| compound | space group | system | functional | remark | result | experiment |
|---|---|---|---|---|---|---|
| Cd4TeSe3 | P-43m | - | r²SCAN | - | hole effective mass in the Fröhlich model 0.63 mₑ; electron Fröhlich mass 0.092 mₑ | - |
| CoRu6Si | P4/mmm, tetragonal | - | r²SCAN | - | D_calc 11.01 g/cm³; energy above the lowest-energy combination of other phases 225 meV/atom; crystal binding energy relative to isolated atoms 5.84 eV/atom; DOS at EF 0.98 per eV per atom | - |
| SrPdTe | I41md, tetragonal | - | r2SCAN+rVV10 | - | electron DOS mass mde 3.5 mₑ; effective density of states in the conduction band at 300 K 1.6e+20 cm^-3; energy offset of the second conduction band from the first 0.00 eV; effective mass (holes) 0.44 mₑ; density of states effective mass of holes 1.3 mₑ; VB effective density of states at 300 K 3.5e+19 cm^-3 | - |
| BaTc2O8 | C2/m, monoclinic | - | r²SCAN | - | VB1–VB2 splitting 0.00 eV | - |
| Ba2Al2S5 | C2/c, monoclinic | - | r2SCAN+rVV10 | - | theoretical bandgap energy 3.63 eV | - |
| MgHgSi2P4 | I-4, tetragonal | - | r²SCAN | doubtful | directionally averaged hole effective mass (harmonic mean) 0.392 mₑ | - |
| magnesium selenide | Fm-3m, cubic | - | HSE06 | - | theoretical smallest valence-to-conduction band separation at the same k-point 3.31 eV; theoretical Eg^SOC 3.20 eV | MgSe (zinc blende, F-43m): band gap = 4.05 eV (300 K); MgSe (zincblende, F-43m): band gap = 4.0 eV |
| Li4Ca3Ge2N6 | C2/m, monoclinic | - | r²SCAN | - | mean atomic volume 11.8 Å3/atom | - |
| Hf2Nb2VC5 | R3m, rhombohedral | W_{V}, substituted fraction x = 1/4 | r²SCAN | - | substitution energy E_sub 0.71 eV | - |
| Y2Zr3Ni2 | C2/m, monoclinic | - | r²SCAN | - | real relative permittivity (n² − k²) at 633 nm -1.0; ε2 at 633 nm 20 | - |
| Au2ZrAl | Fm-3m, cubic | - | r²SCAN | - | average QTAIM atomic volume of Au 24.3 Å3; average QTAIM atomic volume of Zr 13.2 Å3; average QTAIM atomic volume of Al 10.3 Å3 | - |
| silicon dioxide | C2/m, monoclinic | - | r2SCAN shifted to the HSE06 gap | - | n∞ 1.36; electronic dielectric constant 1.84; n(589 nm) 1.36; long-wavelength birefringence 0.001; birefringence (λ = 589 nm) 0.001; Abbe number 87 | SiO2 (amorphous): refractive index = 1.46 (infrared), electronic permittivity = 2.25; SiO2 (quartz (amethyst), P3121): size of the birefringence = 0.009 (single crystal) |
| Mg6IrPt2 | P-3m1, trigonal | - | r²SCAN | - | volume-specific absorption cross-section σ_abs/V of a small sphere in H₂O (400–700 nm) 20 μm²/μm³; volume-specific absorption cross-section σ_abs/V of a small sphere in H₂O (700–1350 nm) 4.4 μm²/μm³ | - |
| Ti2GeC MAX phase | P63/mmc | - | vdW-DF-cx | - | longitudinal acoustic velocity (vL) 7.46 km s⁻¹; transverse speed of sound 4.46 km s⁻¹; Debye temperature TD 623 K | Debye temperature = 728 K (211 MAX phase, from elastic constants) |
| NbWMo2 | F-43m, cubic | - | HSE06 | - | theoretical bandgap energy 0.00 eV | - |
| zinc-blende gallium(III) nitride | - | [110]–[001] shear strain: +1.2% | WC | - | theoretical Eg (direct) 1.547 eV | unstrained GaN (zincblende, F-43m): band gap = 3.3 eV (low temperature) |